Calculated properties

crystal & space group & case & theory & remark & result \\
\hline
CdPdF6 & No. 148 & vacant Cd site (Va_Cd) & r2SCAN with HSE06 band edges & further charges may be stable & (0/-) charge transition level above the VBM 1.69 eV; (0/-) charge transition level below the CBM 2.39 eV; (-/2-) charge transition level above the VBM 2.31 eV; (-/2-) charge transition level below the CBM 1.77 eV \\
CeSn3 & No. 221 & - & DFT-r2SCAN & - & imaginary dielectric function ε_2 (interband only) at 3 eV 14; imaginary dielectric function ε_2 (interband only) at 5 eV 6.3 \\
tetragonal IrO2(110) on a hexagonal LaGa2(10-12) substrate & - & - & r2SCAN+rVV10 & - & ideal work of separation 3.87 J/m²; minimum interfacial distance 2.06 Å; ΔΦ (IrO2 relative to LaGa2) 3.37 eV \\
BaCu6Ge2S8 & No. 57 & vacant Ge site (Va_Ge), Wyckoff 4c, x = 0.01, y = 0.25, z = 0 & r2SCAN with HSE06 band edges & - & number of unpaired electrons (q = -1) 1; number of unpaired electrons (q = -2) 0.00 \\